Q: What does revTPSS give for VPd (P4/mmm, No. 123)?
A: The unit cell volume (2 atoms) is 27.37 Å³ and the volume per atom is 13.68 Å³.

Task: estimate the PBEsol result for B₂AsP (P-4m2, No. 115).
Answer: unit cell volume (Z = 1) 50.21 Å³